First-principles data

Formula, Symmetry, Case, Theory, Result
KBa2Ge2Cl, "Cmmm, orthorhombic", "wavelength: 633, thickness: 10", r2SCAN meta-GGA, minimum ħω_p over polarizations 0.53 eV; optical reflectance for 633 nm light 35 %; localised surface plasmon Q factor (−ε1/ε2) for 633 nm light 0.00; color coordinate L* 62; a* 4; b* (yellowness/blueness) -6
antimony selenide bromide, "P3m1, trigonal", -, "r2SCAN+rVV10, averaged at 300 K", average effective mass of holes 0.83 m_0